1. RuIn3 in P42/mnm, #136: PET-OMAD-S (machine-learned potential) unit cell volume (Z = 4) 352.1 Å³, volume per atom 22.01 Å³
2. WCo3B2 in R-3m, #166: DFT (r2SCAN) unit cell volume (hexagonal axes) 503.8 Å³, number of atoms in the cell 54
3. Sn5Ge3 in P-43m, #215: MACE-MPA-0 (machine-learned potential) unit cell volume 243.4 Å³, number of formula units Z 1
4. Cd2SSe in P4/mmm, #123: DFT (PBE) unit cell volume 89.27 Å³, number of formula units Z 1, volume per atom 22.32 Å³
5. InAuSb2 in P3m1: DFT (PBEsol) unit cell volume (Z = 1) 123.6 Å³, volume per atom 30.89 Å³
6. Na2AgI2Cl in Immm, #71: N12 unit cell volume (Z = 2) 344.3 Å³, volume per atom 28.70 Å³
7. Cs2SrSnGeTe4 in Cm, #8: SevenNet-0 (machine-learned potential) unit cell volume (Z = 2) 762.7 Å³, volume per atom 42.37 Å³
8. Sc3LuN in Pm-3m, #221: PET-OMat-S (machine-learned potential) unit cell volume 99.51 Å³, number of formula units Z 1
9. antiperovskite Co3InN: DFT (PBEsol) unit cell volume 54.46 Å³, number of formula units Z 1
10. ZrNi2Si2 in Fmmm, #69: DFT (LDA) unit cell volume 262.2 Å³, number of formula units Z 4
11. Ta2WN3 in P-6: DFT (PBEsol) unit cell volume 66.43 Å³, number of formula units Z 1
12. La2CuSi2 in C2/m, #12: DFT (r2SCAN) unit cell volume (20 atoms) 456.5 Å³
13. quartz (SiO2) in P3121, #152: non-SCC DFTB (tight binding) unit cell volume (9 atoms) 110.7 Å³, volume per atom 12.30 Å³
14. Cu3Ag in P4/nmm, #129: DFT (r2SCAN) unit cell volume 103.4 Å³, number of formula units Z 2
15. HfAs2O7 in P21: DFT (r2SCAN) unit cell volume (Z = 2) 323.4 Å³, volume per atom 16.17 Å³
16. MnFe2Co in P3m1: DFT (PBE) unit cell volume (4 atoms) 41.78 Å³, volume per atom 10.45 Å³
17. AgCuCdSiSe4 in I-4, #82: DFT (r2SCAN) unit cell volume 383.5 Å³, number of atoms in the cell 16
18. PS2 in C2/m, #12: HSE06+D3 unit cell volume (Z = 4) 230.2 Å³
19. ordered Hg0.5Zn0.5Se in P3m1, #156: DFT (PBEsol) unit cell volume 306.1 Å³, number of atoms in the cell 12
20. baddeleyite TiO2: DFT (r2SCAN) unit cell volume 116.4 Å³, number of atoms in the cell 12, volume per atom 9.700 Å³
21. TiGe in P63/mmc: DFT (r2SCAN) unit cell volume (Z = 2) 85.31 Å³, volume per atom 21.33 Å³
22. TiSiC2 in Pmc21, #26: PET-MAD-S 1.6 (machine-learned potential) unit cell volume 90.06 Å³, number of formula units Z 2
23. beta-Si3N4 in P63/m: SevenNet-0 (machine-learned potential) unit cell volume (14 atoms) 148.9 Å³
24. LaCu2P2 in Fmmm, #69: MACE-MPA-0 (machine-learned potential) unit cell volume (20 atoms) 342.0 Å³, volume per atom 17.10 Å³
25. ZnS in P63/mmc, #194: DFT (PBEsol) unit cell volume 64.12 Å³, number of atoms in the cell 4, volume per atom 16.03 Å³
26. Ge2SSe in R-3m, #166: PW91 unit cell volume (hexagonal axes) 265.2 Å³, number of formula units Z 3
27. Cs2CaCdP2 in P-4m2, #115: N12 unit cell volume (Z = 1) 184.9 Å³, volume per atom 30.82 Å³
28. Mg6NiFeO8 in Immm, #71: r2SCAN+U unit cell volume (Z = 2) 300.8 Å³
29. BaLa2Se2F4 in I4/mmm, #139: DFT (r2SCAN) unit cell volume (18 atoms) 364.5 Å³, volume per atom 20.25 Å³
30. ZrTiPd2Si2 in R3m, #160: SevenNet-0+D3(BJ) (machine-learned potential) unit cell volume (hexagonal axes) 312.1 Å³, number of formula units Z 3
31. YAl2Si2 in P-3m1, #164: PET-OMat-S (machine-learned potential) unit cell volume 100.7 Å³, number of atoms in the cell 5
32. TiIrO3 in R-3m, #166: DFT (PBEsol) unit cell volume (hexagonal axes, 15 atoms) 164.6 Å³